DFT results

Crystal	Space group	System	Functional	Result	experiment
α-cobalt (Co)	P6₃/mmc, no. 194	-	PBEsol+DMFT	Sommerfeld coefficient γ 12.84 mJ/(mol K²)	Sommerfeld coefficient = 4.7 mJ/(mol K²) (hex)
tetragonal CaLaPd₅Si₂	P4/mmm, no. 123	-	r²SCAN	formation energy relative to the convex hull 36 meV atom⁻¹; cohesive energy 4.83 eV/atom; D(EF) 0.42 per eV per atom; Sommerfeld constant without mass enhancement 8.91 mJ/(mol K²); mass density 7.88 g/cm³	-
Mo12Al3Si	Pmmm	-	r²SCAN	formation energy relative to the convex hull 1 meV atom⁻¹; cohesive energy 5.47 eV/atom; D(EF) 0.50 per eV per atom; Sommerfeld constant without mass enhancement 18.7 mJ/(mol K²); mass density 8.73 g/cm³	-
rhombohedral In₂Ta₃Te₆	R32, no. 155	-	r2SCAN+rVV10	formation energy relative to the convex hull 94 meV atom⁻¹; cohesive energy 4.44 eV/atom; D(EF) 0.37 per eV per atom; Sommerfeld constant without mass enhancement 9.5 mJ/(mol K²); mass density 8.24 g/cm³; formation energy E_f calculated with spin–orbit coupling (SOC) -0.312 eV/atom	-
triclinic sodium dichromate (Na2Cr2O7)	P1̄, no. 2	-	r²SCAN	Cv (T = 50 K) 56 J/(mol K); Cv (T = 100 K) 112 J/(mol K); Cv (T = 200 K) 172 J/(mol K); Cv (T = 298 K) 204 J/(mol K); Cv (T = 600 K) 248 J/(mol K); Cv (T = 1000 K) 263 J/(mol K)	-
monoclinic Ta₃Nb₄Mo₂	C2/m, no. 12	-	r²SCAN	formation energy relative to the convex hull 38 meV atom⁻¹; cohesive energy 6.82 eV/atom; D(EF) 1.06 per eV per atom; Sommerfeld constant without mass enhancement 22.59 mJ/(mol K²); mass density 11.73 g/cm³; formation energy E_f calculated with spin–orbit coupling (SOC) -0.063 eV/atom	-
orthorhombic Ti₅Be₂B₈	Amm2, no. 38	element: Ti	r2SCAN, harmonic, at constant volume	r2SCAN harmonic phonon heat capacity at 298 K 226 J/(mol K)	-
orthorhombic MoSbAs	Cmc2₁, no. 36	-	PBEsol+DMFT	Sommerfeld coefficient γ 0.444 mJ/(mol K²)	-
monoclinic ordered Hf₀.₅Ti₀.₅O₂	P2/c, no. 13	-	r²SCAN	Cv (T = 50 K) 6.6 J/(mol K); Cv (T = 100 K) 19.8 J/(mol K); Cv (T = 200 K) 42.0 J/(mol K); Cv (T = 298 K) 54.9 J/(mol K); Cv (T = 600 K) 68.7 J/(mol K); Cv (T = 1000 K) 72.3 J/(mol K)	-
tetragonal ZrTiMn₂Co₂	P4̄m2, no. 115	-	PBEsol+DMFT	Sommerfeld coefficient γ 38.910 mJ/(mol K²)	-
monoclinic MgPdSn₃	C2/m, no. 12	-	r²SCAN	formation energy relative to the convex hull 130 meV atom⁻¹; cohesive energy 3.32 eV/atom; D(EF) 0.32 per eV per atom; Sommerfeld constant without mass enhancement 3.75 mJ/(mol K²); mass density 6.82 g/cm³; formation energy E_f calculated with spin–orbit coupling (SOC) -0.197 eV/atom	-
cubic ordered ZnTe₀.₂₅Se₀.₇₅	P4̄3m, no. 215	-	r2SCAN+rVV10	S_vib at 50 K 10.4 J/(mol K); S_vib at 100 K 28.2 J/(mol K); S_vib at 200 K 56.0 J/(mol K); S_vib at 298 K 74.4 J/(mol K); S_vib at 600 K 108.4 J/(mol K); S_vib at 1000 K 133.6 J/(mol K)	-